Calculated properties

According to PBEsol+D3(BJ), Ga2AlNP2 [I-4m2] has a cell volume per atom of 16.5 Å^3/atom.
At the DFT (r2SCAN) level, orthorhombic Bi2SnPbRbCs [P2_12_12_1, orthorhombic] shows a cell volume per atom of 46.0 Å^3/atom.
According to vdW-DF3-opt2, tetragonal AlHg2LiSe4 [I-4, tetragonal] has a cell volume per atom of 26.1 Å^3/atom.
At the DFT (r2SCAN) level, NiRu3P2 [Pmc21] shows a cell volume per atom of 12.6 Å^3/atom.
According to DFT (LDA), orthorhombic RuIrO4 [Cmmm, orthorhombic] (1 + 1 superlattice) has a cell volume per atom of 10.2 Å^3/atom.
At the PET-MAD-S 1.6 (machine-learned potential) level, tetragonal CuCaAs [I4_1md, tetragonal] shows a cell volume per atom of 20.2 Å^3/atom.
According to r2SCAN+rVV10, monoclinic Bi3InRb6 [P2_1/m, monoclinic] has a cell volume per atom of 43.4 Å^3/atom.
At the hybrid DFT (HSE06) level, tetragonal AlMn2Ge [I4mm, tetragonal] shows a cell volume per atom of 13.1 Å^3/atom.